Calculated properties

2H-NbS2, +2.4% biaxial (0001) strain at constant perpendicular cell length by rVV10 → lowest optical phonon frequency at Γ (imaginary shown as negative) 29.59 1/cm